Computed values

crystal & symmetry & system & method & remark & result \\
\hline
Cs2CaFe(CN)6 & Fm-3m, cubic & - & r2SCAN & - & magnetic moment 0.00 μB per atom \\
NaAcTc2O6 & Pmma, orthorhombic & - & r2SCAN+rVV10 & - & largest atomic magnetic moment 1.35 μB; magnetization 0.00 T; energy advantage of parallel spin alignment over the best alternative arrangement -352 meV per magnetic atom \\
Al2Sn & Fm-3m, cubic & - & PBEsol & doubtful: the cell is unstable against strain in DFT & elastic modulus C11 34.02 GPa; elastic modulus C12 57.20 GPa; elastic modulus C44 -11.13 GPa \\
Cs2HfS3 & C2/m, monoclinic & spin-unpolarized & r2SCAN & - & cell volume per atom 30.1 Å^3/atom \\